First-principles data

Crystal  Case  Theory  Remark  E_bind (single F interstitial) [eV]
D03 Fe3Co  interstitial F  DFT (r2SCAN)  with a doubt in its output  -0.78